According to r2SCAN, tetragonal BaZnSn₃ (I4mm) has a shear modulus G of 16.7 GPa, a modulus of elasticity in tension of 44.6 GPa, a Poisson's ratio σ of 0.34, a volumetric mass density of 6.47 g cm⁻³, a bulk modulus of 45.9 GPa and a universal elastic anisotropy (AU) of 2.1. At the r2SCAN level, tetragonal Pt₇CdGe₂ (I4/mmm) shows a K0 of 203 GPa. At the r2SCAN level, the (111) surface of Fe2CoAl2B2 (Cmmm) shows a work function φ of 4.9 eV. According to r²SCAN+rVV10, orthorhombic Ba₂CeGaS₅ (Cmc2₁) has an EFG tensor eigenvalue Vzz for Ga of -6.01 ×10²¹ V/m², a ηQ(Ga) of 0.16, a magnitude of the Ga quadrupole coupling constant of 24.8 MHz and a highest NQR transition frequency for Ga of 12.5 MHz. At the r²SCAN+rVV10 level, NaWS4 (P1) shows a shear modulus G of 18 GPa and a modulus of elasticity in tension of 45 GPa. At the r2SCAN level, CrAu5 (Amm2) shows an EFG tensor eigenvalue Vzz for Cr of -1.32 ×10²¹ V/m², a ηQ(Cr) of 0.91, a magnitude of the Cr quadrupole coupling constant of 4.77 MHz and a highest NQR transition frequency for Cr of 2.70 MHz. According to r²SCAN shifted to the HSE06 gap, orthorhombic Sr₂Ta₂O₇ (Cmcm) has a refractive index na at 589 nm of 2.02, a refractive index along the b axis at 589 nm of 2.01 and a refractive index nc at 589 nm of 2.06. According to HSE06, monoclinic Y₂Co₂RhSi (C2/m) has a lowest zone-center optical phonon frequency (negative if imaginary) of 104.1 cm^-1. At the MS-PBEl level, MgZrN2 (I41/amd) (-3% biaxial strain in the (001) plane) shows a calculated direct band gap of 0.935 eV. According to r²SCAN+rVV10, monoclinic Ag₂ZnSnTeS₃ (Cm) has an isochoric specific heat capacity (298 K) of 0.299 J/g·K. At the r2SCAN level, lacunar spinel GaMo₄S₈ (F4̄3m) (remark: has imaginary modes) shows a lowest phonon frequency ω_min (imaginary shown as negative) of -146 cm^-1. According to r2SCAN, orthorhombic Sr₂LaGaO₅ (Fmmm) has a low-frequency dielectric constant of 42. According to r2SCAN, tetragonal Zr₂NbGa (P4/mmm) has an E_form of -0.3 eV atom⁻¹. According to r2SCAN, orthorhombic Cs₃GaSn₄ (Pmmn) has a N(EF) with SOC of 0.39 per eV per atom. At the r²SCAN+rVV10 with HSE06 band edges level, the monoclinic TaSb₂(201̄)/tetragonal Cu₂CdSnTe₄(101) interface (remark: this method failed a lab check: a barrier's change between two metals on one substrate) shows a φBn of 0.219 eV and a φBp of 0.294 eV. According to r2SCAN, Fe10Si (C2/m) has a magnetic moment per atom of 2.3 μB/atom. At the HISS level, tetragonal FeCuN (P4/nmm) (pressurized to 12 GPa) (remark: doubtful) shows a lowest zone-center optical phonon frequency (negative if imaginary) of 93.45 cm^-1. According to r2SCAN, cubic Ca₃SiO (Pm3̄m) (remark: has imaginary modes; without LO-TO splitting) has an ω_max(Γ) of 353 cm^-1. At the r²SCAN+U shifted to the HSE06 gap level, monoclinic GdNi₂O₄ (C2/c) shows a calculated absorption onset energy minus bandgap of 0.04 eV, a photon energy at which the direct absorption coefficient reaches 10 μm⁻¹ of 2.72 eV, an absorption coefficient at 589 nm from direct transitions of 0.00 per μm and a limiting efficiency of a 0.5-micrometre-thick solar cell based on the direct absorption spectrum of 14.7 %. At the HSE06 level, hexagonal RbAlSi (P6₃/mmc) (at the lattice parameters of KAlSi) shows a calculated direct band gap of 0.975 eV. At the r²SCAN+rVV10 with HSE06 band edges level, tetragonal GeO₂(100) deposited on orthorhombic Y₃GaO₆(110) shows a hole barrier from GeO₂ into Y₃GaO₆ of -0.72 eV and an electron barrier from Y₃GaO₆ into GeO₂ of -2.40 eV. According to r²SCAN+rVV10, cubic LaMg₂(111) deposited on cubic PrH₂(111) has a work of interfacial separation of 1.18 J m⁻², a shortest distance across the interface of 2.19 angstrom and a work function difference (LaMg₂ minus PrH₂) of 0.25 eV. According to HSE06, triclinic (HCl)₂(Br₂) (P1̄) has a calculated minimum vertical gap between the valence and conduction bands of 3.69 eV and a calculated fundamental gap including spin–orbit effects of 3.52 eV. At the r2SCAN level, Na2SeF6 (P-31m) shows an EFG tensor eigenvalue Vzz for F of 13.9 ×10²¹ V/m² and a ηQ(F) of 0.14. At the PBEsol+DMFT level, orthorhombic Ti₆MoCo₅ (Immm) shows a largest paramagnetic-state d-shell local moment at long times of 0.431 Bohr magnetons, a largest equal-time local magnetic moment of any d shell of 1.695 Bohr magnetons and a quasiparticle mass renormalisation of 1.575. According to r2SCAN, hexagonal Gd₇Rh₃ (P6₃mc) has an E_form of -0.6 eV atom⁻¹. According to r2SCAN, orthorhombic Ba₂Lu₂O₅ (Ima2) (remark: signs depend on the cell's orientation) has a piezo coefficient d15 of -4.6 pC/N, a piezo coefficient d24 of -1.3 pC/N, a piezo coefficient d31 of -7.7 pC/N, a piezo coefficient d32 of 0.8 pC/N and a piezo coefficient d33 of 3.6 pC/N. At the r2SCAN level, TaBO4 (I41/a) (temperature: 300) shows a c-axis κ_lat at 300 K from first-principles Boltzmann transport (r²SCAN) of 12.57 W/m·K. According to AM05, cubic AuCu (Pm3̄m) (ε_biax = +1.2% in the (001) plane) (remark: doubtful: the k-mesh, or the interpolation on it, may be too coarse) has a strain energy of -0.455 meV atom⁻¹. At the HSE06 level, C10H4O4Pb (P-1) shows a calculated band gap Eg of 3.8 eV. At the r²SCAN+rVV10 level, monoclinic SbF₄ (P2₁/c) shows a valence-band separation Ev1 − Ev2 of 0.00 eV. According to r²SCAN+rVV10, hexagonal NiAs(101̄1) deposited on orthorhombic InS(100) has a shortest distance across the interface of 2.18 angstrom.